With r²SCAN, we obtain for tetragonal Li₄O₅Os (#87) a hole mass (in the ab plane) of 5.0 m_e and a hole mass (along c) of 7.8 m_e.
Calculations on monoclinic Br₂GeSr₄Te (#10) with r2SCAN+rVV10 yield a hole mass (along b) of 0.26 m_e, a hole mass (at 2° from [101]) of 6.0 m_e and a hole mass (along [10−1]) of 30 m_e.
Calculations on orthorhombic LiTiO(AsO₄) (lithium titanyl arsenate) (#62) with r²SCAN yield a hole mass (along b) of 2.1 m_e, a hole mass (along a) of 3.8 m_e and a hole mass (along c) of 4.7 m_e.
Calculations on orthorhombic AlLa₃Se₆ (#36) with r2SCAN+rVV10 yield a hole mass (along c) of 0.56 m_e, a hole mass (along b) of 5.5 m_e and a hole mass (along a) of 6.0 m_e.
With r2SCAN+rVV10, we obtain for Ca2BiAt (R-3m) a hole mass (in the ab plane) of 0.87 m_e and a hole mass (along c) of 1.8 m_e.
Calculations on triclinic F₅KZr (#2) with r²SCAN yield a hole mass (along a) of 19 m_e.
Calculations on orthorhombic CdKPbRb (#40) with r²SCAN yield a hole mass (along c) of 0.47 m_e, a hole mass (along a) of 1.1 m_e and a hole mass (along b) of 2.8 m_e.
Calculations on orthorhombic CsO₄PuTl (#74) with r²SCAN yield a hole mass (along a) of 1.7 m_e.
Calculations on monoclinic At₃Ir (#12) with r2SCAN+rVV10 yield a hole mass (at 5° from the normal to the bc plane) of 1.5 m_e, a hole mass (at 5° from c) of 2.2 m_e and a hole mass (along b) of 2.3 m_e.
With r2SCAN+rVV10, we obtain for orthorhombic Ca₂MnSe₃ (#63) a hole mass (along c) of 1.7 m_e, a hole mass (along b) of 4.7 m_e and a hole mass (along a) of 17 m_e.
Calculations on CrP4O12 (C2/c) with r2SCAN+U yield a hole mass (along c) of 1.4 m_e, a hole mass (along b) of 17 m_e and a hole mass (normal to the bc plane) of 24 m_e.
Calculations on monoclinic CrCuHfS₄ (#10) with r²SCAN yield a hole mass (at 4° from [101]) of 0.18 m_e, a hole mass (at 6° from [10−1]) of 1.1 m_e and a hole mass (along b) of 1.1 m_e.